Simulation summary

With DFT-PBEsol, we obtain for monoclinic BiGe₂InSe₅ (space group Cm) a mean distance between the indium site and the 6 closest atoms of 2.788 Å.